{"formula": "cubic SrF2", "xc": "r²SCAN", "nearest-neighbour bond length d(Sr–F) [Å]": 2.51}
{"formula": "Sr6Ag2Au", "sg": "P21/c", "xc": "r²SCAN", "nearest-neighbour bond length d(Sr–Au) [Å]": 3.05, "nearest-neighbour bond length d(Sr–Ag) [Å]": 3.27}
{"formula": "Y-Ag compound YAg8", "sg": "I4/mmm", "xc": "r²SCAN", "nearest-neighbour Ag–Ag distance [Å]": 2.84, "nearest-neighbour bond length d(Y–Ag) [Å]": 2.98}
{"formula": "LiBaNpTe3 (lithium barium neptunium telluride)", "sg": "Cmcm", "xc": "r²SCAN+rVV10", "nearest-neighbour bond length d(Li–Te) [Å]": 2.75, "nearest-neighbour bond length d(Np–Te) [Å]": 3.13, "nearest-neighbour bond length d(Ba–Te) [Å]": 3.47}
{"formula": "Na2Ti2As2O", "sg": "I4/mmm", "xc": "r²SCAN", "nearest-neighbour bond length d(Ti–O) [Å]": 2.03, "nearest-neighbour bond length d(Ti–As) [Å]": 2.71, "nearest-neighbour bond length d(Na–O) [Å]": 2.76}
{"formula": "Fr2NaAsF6", "sg": "Fm-3m", "xc": "r²SCAN", "nearest-neighbour bond length d(As–F) [Å]": 2.08, "nearest-neighbour bond length d(Na–F) [Å]": 2.42, "nearest-neighbour bond length d(Fr–F) [Å]": 3.19}
{"formula": "La4CoN (lanthanum cobalt nitride)", "sg": "C2/m", "xc": "r²SCAN+rVV10", "nearest-neighbour bond length d(La–N) [Å]": 2.43, "nearest-neighbour bond length d(La–Co) [Å]": 2.59}
{"formula": "Rb3LaF7 (rubidium lanthanum fluoride)", "sg": "Cm", "xc": "r²SCAN", "nearest-neighbour bond length d(La–F) [Å]": 2.31, "nearest-neighbour bond length d(Rb–F) [Å]": 2.77}
{"formula": "Pd4AgAu", "sg": "Cmmm", "xc": "r²SCAN", "nearest-neighbour Pd–Pd distance [Å]": 2.76, "nearest-neighbour bond length d(Ag–Au) [Å]": 2.80}
{"formula": "Y-Co-Zn compound Y8CoZn2", "sg": "Cm", "xc": "r²SCAN", "nearest-neighbour bond length d(Y–Co) [Å]": 2.52, "nearest-neighbour bond length d(Y–Zn) [Å]": 2.94}
{"formula": "C12H16CuN4O4", "sg": "P2_1/c", "xc": "r²SCAN+rVV10", "nearest-neighbour bond length d(H–C) [Å]": 1.08, "nearest-neighbour bond length d(C–O) [Å]": 1.24, "nearest-neighbour bond length d(N–C) [Å]": 1.32, "nearest-neighbour bond length d(Cu–O) [Å]": 1.98}
{"formula": "La-Y-Co compound LaYCo", "sg": "P2_1/m", "xc": "r²SCAN", "nearest-neighbour bond length d(La–Co) [Å]": 2.60}
{"formula": "ScFe4Sb12", "sg": "Im-3", "xc": "r²SCAN", "nearest-neighbour bond length d(Fe–Sb) [Å]": 2.55, "nearest-neighbour bond length d(Sc–Sb) [Å]": 3.37}
{"formula": "ScZr2Se (scandium zirconium selenide)", "sg": "Cmcm", "xc": "r²SCAN", "nearest-neighbour bond length d(Zr–Se) [Å]": 2.78, "nearest-neighbour bond length d(Sc–Se) [Å]": 2.83}
{"formula": "Y8C3Se3S", "sg": "R-3m", "xc": "r²SCAN", "nearest-neighbour bond length d(Y–C) [Å]": 2.53, "nearest-neighbour bond length d(Y–S) [Å]": 2.73, "nearest-neighbour bond length d(Y–Se) [Å]": 2.91}
{"formula": "Sc3Ni4B4C3", "sg": "I4/mmm", "xc": "r²SCAN", "nearest-neighbour bond length d(B–C) [Å]": 1.48, "nearest-neighbour bond length d(Ni–B) [Å]": 2.04, "nearest-neighbour bond length d(Sc–C) [Å]": 2.22}
{"formula": "Rb2La2CeO6", "sg": "C2/m", "xc": "r²SCAN", "nearest-neighbour bond length d(Ce–O) [Å]": 2.23, "nearest-neighbour bond length d(La–O) [Å]": 2.40, "nearest-neighbour bond length d(Rb–O) [Å]": 2.98}
{"formula": "K2Ca2(CO3)3", "sg": "R3", "xc": "r²SCAN", "nearest-neighbour bond length d(C–O) [Å]": 1.28, "nearest-neighbour bond length d(Ca–O) [Å]": 2.38, "nearest-neighbour bond length d(K–O) [Å]": 2.69}
{"formula": "Cs2CdI3Cl", "sg": "Immm", "xc": "r²SCAN+rVV10", "nearest-neighbour bond length d(Cd–Cl) [Å]": 2.69, "nearest-neighbour bond length d(Cd–I) [Å]": 2.93, "nearest-neighbour bond length d(Cs–I) [Å]": 3.75}
{"formula": "Mg-Ta-Ir compound MgTaIr2", "sg": "I4/mmm", "xc": "r²SCAN", "nearest-neighbour bond length d(Mg–Ir) [Å]": 2.73, "nearest-neighbour bond length d(Ta–Ir) [Å]": 2.73}
{"formula": "BaBi2Ga2O7 (barium bismuth gallium oxide)", "sg": "C2", "xc": "r²SCAN", "nearest-neighbour bond length d(Ga–O) [Å]": 1.83, "nearest-neighbour bond length d(Bi–O) [Å]": 2.08, "nearest-neighbour bond length d(Ba–O) [Å]": 2.71}
{"formula": "anhydrite II (CaSO4)", "xc": "r²SCAN", "nearest-neighbour bond length d(S–O) [Å]": 1.48, "nearest-neighbour bond length d(Ca–O) [Å]": 2.35}
{"formula": "Gd3AmS6 (gadolinium americium sulfide)", "sg": "P2_1/m", "xc": "r²SCAN", "nearest-neighbour bond length d(Gd–S) [Å]": 2.69, "nearest-neighbour bond length d(Am–S) [Å]": 2.86}
{"formula": "RbK(OH)Br", "sg": "P2_1/m", "xc": "r²SCAN+rVV10", "nearest-neighbour bond length d(O–H) [Å]": 0.97, "nearest-neighbour bond length d(K–O) [Å]": 2.55, "nearest-neighbour bond length d(Rb–O) [Å]": 2.86, "nearest-neighbour bond length d(H–Br) [Å]": 3.05}
{"formula": "Mg6Ni16Ge7 (magnesium nickel germanide)", "sg": "Fm-3m", "xc": "r²SCAN", "nearest-neighbour bond length d(Ni–Ge) [Å]": 2.33, "nearest-neighbour bond length d(Mg–Ni) [Å]": 2.77}
{"formula": "RbSrHoBr6 (rubidium strontium holmium bromide)", "sg": "P-31c", "xc": "r²SCAN+rVV10", "nearest-neighbour bond length d(Ho–Br) [Å]": 2.78, "nearest-neighbour bond length d(Sr–Br) [Å]": 3.03, "nearest-neighbour bond length d(Rb–Br) [Å]": 3.38}
{"formula": "Y-Mg-In compound YMg11In", "sg": "C2/m", "xc": "r²SCAN", "nearest-neighbour bond length d(Mg–In) [Å]": 2.92, "nearest-neighbour Mg–Mg distance [Å]": 2.92, "nearest-neighbour bond length d(Y–Mg) [Å]": 3.59}
{"formula": "β-AgCuPO4", "xc": "r²SCAN", "nearest-neighbour bond length d(P–O) [Å]": 1.53, "nearest-neighbour bond length d(Cu–O) [Å]": 1.91, "nearest-neighbour bond length d(Ag–O) [Å]": 2.32}
{"formula": "YBiTe3 (yttrium bismuth telluride)", "sg": "P2_1/m", "xc": "r²SCAN+rVV10", "nearest-neighbour bond length d(Bi–Te) [Å]": 3.02, "nearest-neighbour bond length d(Y–Te) [Å]": 3.03}
{"formula": "BaBi15Ti12O48", "sg": "P1", "xc": "r²SCAN", "nearest-neighbour bond length d(Ti–O) [Å]": 1.73, "nearest-neighbour bond length d(Bi–O) [Å]": 2.19, "nearest-neighbour bond length d(Ba–O) [Å]": 2.62}
{"formula": "SrLa2B18 (strontium lanthanum boride)", "sg": "P4/mmm", "xc": "r²SCAN", "nearest-neighbour B–B distance [Å]": 1.67, "nearest-neighbour bond length d(La–B) [Å]": 3.04, "nearest-neighbour bond length d(Sr–B) [Å]": 3.06}
{"formula": "Y-Sc-Pd compound YSc3Pd2", "sg": "Pmc2_1", "xc": "r²SCAN", "nearest-neighbour bond length d(Sc–Pd) [Å]": 2.66, "nearest-neighbour bond length d(Y–Pd) [Å]": 2.79}